Computed values

DFT-r2SCAN predicts that a dilute Si solute in IrO2 in P42/mnm (remark: it replaces Ir; with a chemical potential of -0.65 eV for the replaced atom) has an enthalpy of solution from the pure element of -5.32 eV.
DFT-r2SCAN gives a dilute Si solute in hexagonal Ni2HfSb in P6_3/mmc (remark: it replaces Sb; with a chemical potential of -0.44 eV for the replaced atom) an enthalpy of solution from the pure element of -1.19 eV.
DFT-r2SCAN predicts that a dilute Si solute in hexagonal Sc2RuAl3 in P6_3/mmc (remark: it replaces Al; with a chemical potential of -0.85 eV for the replaced atom) has an enthalpy of solution from the pure element of -1.21 eV.
DFT-r2SCAN predicts that a dilute Rh solute in tetragonal Fe2MnAl in I4mm (remark: it replaces Fe; with a chemical potential of -0.05 eV for the replaced atom) has an enthalpy of solution from the pure element of -1.04 eV.
r²SCAN+rVV10 gives a dilute Ga solute in orthorhombic Cu2GeTe3 (copper germanium telluride) in Imm2 (remark: it replaces Ge; with a chemical potential of -0.14 eV for the replaced atom) an enthalpy of solution from the pure element of -1.14 eV.
DFT-r2SCAN gives a dilute Si solute in orthorhombic LaIrIn2 in Cmcm (remark: it replaces In; with a chemical potential of -0.48 eV for the replaced atom) an enthalpy of solution from the pure element of -0.35 eV.
DFT-r2SCAN gives a dilute Ru solute in Cu3Al in Pmmn (remark: it replaces Cu; with a chemical potential of -0.07 eV for the replaced atom) an enthalpy of solution from the pure element of 0.04 eV.
DFT-r2SCAN gives a dilute Sb solute in monoclinic NiPt3Si4 in P2_1/m (remark: it replaces Si; with a chemical potential of -0.37 eV for the replaced atom) an enthalpy of solution from the pure element of 0.92 eV.
DFT-r2SCAN predicts that a dilute Sn solute in BiTi8O7 in Cmmm (remark: it replaces Bi; with a chemical potential of -0.05 eV for the replaced atom) has an enthalpy of solution from the pure element of -0.89 eV.
DFT-r2SCAN gives a dilute Co solute in trigonal Mo2C (dimolybdenum carbide) in P-31m (remark: it replaces Mo; with a chemical potential of -0.02 eV for the replaced atom) an enthalpy of solution from the pure element of 1.09 eV.
DFT-r2SCAN gives dilute B substituting for C (B_C) in tetragonal V5SiC2 in I4/mcm (remark: with a chemical potential of -1.24 eV for the replaced atom) an enthalpy of solution from the pure element of -1.89 eV.
DFT-r2SCAN gives a dilute Sb solute in tetragonal YZnSn2 in P4/nmm (remark: it replaces Sn; with a chemical potential of 0.0 eV for the replaced atom) an enthalpy of solution from the pure element of -0.46 eV.
DFT-r2SCAN predicts that a dilute Cu solute in NiRhP in P4/nmm (remark: it replaces Rh; with a chemical potential of -1.05 eV for the replaced atom) has an enthalpy of solution from the pure element of 0.44 eV.
DFT-r2SCAN predicts that a dilute Sn solute in hexagonal BaIr2Al9 in P6/mmm (remark: it replaces Al; with a chemical potential of -0.39 eV for the replaced atom) has an enthalpy of solution from the pure element of -0.17 eV.
DFT-r2SCAN gives a dilute Au solute in hexagonal NbCrGe in P-62m (remark: it replaces Cr; with a chemical potential of 0.0 eV for the replaced atom) an enthalpy of solution from the pure element of 0.60 eV.
DFT-r2SCAN predicts that dilute O substituting for N (O_N) in rock-salt zirconium nitride (remark: with a chemical potential of -3.43 eV for the replaced atom) has an enthalpy of solution from the pure element of -4.90 eV.
DFT-r2SCAN predicts that a dilute Cu solute in orthorhombic Sr2AuN in Cmcm (remark: it replaces Au; with a chemical potential of -0.93 eV for the replaced atom) has an enthalpy of solution from the pure element of 0.56 eV.
DFT-r2SCAN predicts that a dilute Mo solute in cubic Fe5Al8 in I-43m (remark: it replaces Fe; with a chemical potential of -0.25 eV for the replaced atom) has an enthalpy of solution from the pure element of -0.13 eV.
DFT-r2SCAN predicts that a dilute Si solute in Zr2InN in P63/mmc (remark: it replaces In; with a chemical potential of -0.57 eV for the replaced atom) has an enthalpy of solution from the pure element of -0.14 eV.